Computed values

Within HSE06, a P-for-Al substitution in non-crystalline lanthanum-aluminum-oxygen (20 at.% La, 20 at.% Al and 60 at.% O) (remark: this method missed its lab check; a learned potential made the glass; only 2 of 6 sites gave a value) is found to have a standard deviation over sites of the vertical level above valence band (charge +1 to +2) of 0.29 eV and a standard deviation over sites of the vertical level above valence band (charge +1 to 0) of 0.35 eV.
Within HSE06, a Cr-for-Si substitution in non-crystalline sodium-silicon-oxygen (22.2 at.% Na, 22.2 at.% Si and 55.6 at.% O) (remark: this method missed its lab check; a learned potential made the glass; HSE06 spreads holes too much in silica) is found to have a standard deviation over sites of the vertical level above valence band (charge +1 to 0) of 0.64 eV, a standard deviation over sites of the vertical level above valence band (charge -1 to 0) of 0.61 eV and a standard deviation over sites of the vertical level above valence band (charge -2 to -1) of 0.59 eV.
An O interstitial in non-crystalline aluminum-magnesium-oxygen (28.6 at.% Al, 14.3 at.% Mg and 57.1 at.% O) was studied in HSE06 (remark: this method missed its lab check; a learned potential made the glass), where its standard deviation over sites of the vertical level above valence band (charge +1 to 0) equals 0.45 eV and its standard deviation over sites of the vertical level above valence band (charge -1 to -2) equals 0.22 eV.
A Sb-for-Al substitution in non-crystalline aluminum-oxygen (40 at.% Al and 60 at.% O) was studied in HSE06 (remark: this method missed its lab check; a learned potential made the glass), where its standard deviation over sites of the vertical level above valence band (charge +2 to +1) equals 0.38 eV, its standard deviation over sites of the vertical level above valence band (charge +1 to +2) equals 0.27 eV, its standard deviation over sites of the vertical level above valence band (charge +1 to 0) equals 0.17 eV, its standard deviation over sites of the vertical level above valence band (charge 0 to +1) equals 0.56 eV and its standard deviation over sites of the vertical level above valence band (charge -1 to 0) equals 0.54 eV.